Computed values

We ran r²SCAN on Sc8C3O3N (R-3m) and found that its C11 is 338 GPa, its C12 is 83.4 GPa, its C13 is 74.3 GPa, its C33 is 307 GPa, its C44 is 108 GPa and its C14 is 13.1 GPa.
We ran r²SCAN on InLaZn (P6$_{3}$/mmc) and found that its C11 is 135 GPa, its C12 is 33.0 GPa, its C13 is 38.6 GPa, its C33 is 67.8 GPa and its C44 is 48.4 GPa.
We ran r²SCAN on Nb3Sb2Te5 (I-43m) and found that its C11 is 178 GPa, its C12 is 58.7 GPa and its C44 is 78.3 GPa.
We ran r²SCAN on Cr$_{4}$Sc$_{2}$Si$_{5}$ (Ibam) and found that its C11 is 291 GPa, its C12 is 48.7 GPa, its C13 is -5.1 GPa, its C22 is 303 GPa, its C23 is 17.4 GPa and its C33 is 255 GPa.
When Ga$_{3}$NiRh$_{4}$ (Pmmm) is calculated with r²SCAN, the C44 is 55.6 GPa, the C55 is 105 GPa and the C66 is 113 GPa.
When C26H16N4O4 (P-1) is calculated with r²SCAN+rVV10, the C11 is 21.3 GPa, the C12 is 13.4 GPa, the C13 is 15.1 GPa, the C22 is 20.4 GPa, the C23 is 10.3 GPa and the C33 is 34.5 GPa.
We ran r²SCAN on Ag$_{4}$MnS$_{8}$Y$_{3}$ (C2/m) and found that its C11 is 91.5 GPa, its C12 is 45.1 GPa, its C13 is 56.4 GPa, its C22 is 117 GPa, its C23 is 44.6 GPa and its C33 is 104 GPa.
When V3Ga (Fm-3m) is calculated with r²SCAN, the C11 is 209 GPa, the C12 is 123 GPa and the C44 is 103 GPa.
We ran r²SCAN on NaYP2O7 (P21) and found that its C44 is 15.0 GPa, its C55 is 20.7 GPa, its C66 is 47.1 GPa, its C15 is -10.3 GPa, its C25 is -4.3 GPa and its C35 is -14.0 GPa.
We ran r²SCAN+rVV10 and r²SCAN on AgGeInSe$_{4}$ (I$\bar{4}$) and found that its C16 is 0.0 GPa.
We ran r²SCAN on AgBaC$_{2}$O$_{6}$ (C2/c) and found that its C44 is 15.6 GPa, its C55 is 22.2 GPa, its C66 is 26.3 GPa, its C15 is -17.8 GPa, its C25 is -11.1 GPa and its C35 is -5.5 GPa.
We ran r²SCAN+rVV10 on K3P (P63/mmc) and found that its C11 is 31.2 GPa, its C12 is 14.8 GPa, its C13 is 5.4 GPa, its C33 is 37.3 GPa and its C44 is 5.7 GPa.
We ran r²SCAN+rVV10 on BiCdSe2I (C2/m) and found that its C46 is 4.6 GPa.
We ran r²SCAN on InSn$_{3}$Sr$_{3}$ (C2/m) and found that its C46 is -8.1 GPa.
We ran r²SCAN+U on BiCrIn$_{2}$O$_{6}$ (R3) and found that its C11 is 273 GPa, its C12 is 150 GPa, its C13 is 122 GPa, its C33 is 199 GPa, its C44 is 64.7 GPa and its C14 is 4.9 GPa.
When Zr2Mo4Ga3C3 (C2/c) is calculated with r²SCAN, the C11 is 321 GPa, the C12 is 81.0 GPa, the C13 is 130 GPa, the C22 is 306 GPa, the C23 is 134 GPa and the C33 is 321 GPa.
When Ba2SnF8 (C2/m) is calculated with r²SCAN, the C46 is 6.7 GPa.
We ran r²SCAN on Sr3WO6 (R-3) and found that its C11 is 169 GPa, its C12 is 70.1 GPa, its C13 is 78.2 GPa, its C33 is 139 GPa, its C44 is 32.9 GPa and its C14 is -0.5 GPa.
We ran r²SCAN on Ba2CuTeO6 (P-1) and found that its C11 is 193 GPa, its C12 is 62.6 GPa, its C13 is 64.3 GPa, its C22 is 143 GPa, its C23 is 45.5 GPa and its C33 is 181 GPa.
When MgMoO$_{4}$ (Cmcm) is calculated with r²SCAN, the C11 is 195 GPa, the C12 is 51.8 GPa, the C13 is 36.3 GPa, the C22 is 106 GPa, the C23 is 28.7 GPa and the C33 is 90.6 GPa.
We ran r²SCAN on Cu$_{6}$ScZn$_{6}$ (Immm) and found that its C44 is 30.6 GPa, its C55 is 42.2 GPa and its C66 is 28.1 GPa.
We ran r²SCAN on Y3Ru2Rh (P4/mmm) and found that its C11 is 208 GPa, its C12 is 77.7 GPa, its C13 is 72.1 GPa, its C33 is 212 GPa, its C44 is 39.9 GPa and its C66 is 39.8 GPa.
We ran r²SCAN on Fe2TeS3 (Pm) and found that its C11 is 112 GPa, its C12 is 36.3 GPa, its C13 is 41.6 GPa, its C22 is 101 GPa, its C23 is 31.9 GPa and its C33 is 122 GPa.
We ran r²SCAN on Tb4Mg3Co2 (P2/m) and found that its C11 is 66.4 GPa, its C12 is 36.7 GPa, its C13 is 35.2 GPa, its C22 is 74.1 GPa, its C23 is 37.4 GPa and its C33 is 62.7 GPa.